compound, symmetry, theory, electronic DOS at the Fermi energy [per eV per atom]
silver titanium sulfide (AgTiS₂), R3̄m, r2SCAN, 0.43
barium strontium lanthanum selenide (Ba₂SrLaSe₄), P2/m, r2SCAN+rVV10, 0.27
intermetallic Ta₂W₃Mo₂, C2/m, r2SCAN, 0.44
intermetallic YPdAl₆, P4/mmm, r2SCAN, 0.19
Y2ZrSi2, P4/mbm, r2SCAN, 0.49
Ba2Pd6AgSb, C2/m, r2SCAN, 0.36
Cs3Fe2Cl8, C2/m, r2SCAN+U+rVV10, 0.76
intermetallic La₂MgAg₄Ga₃, P4̄m2, r2SCAN, 0.69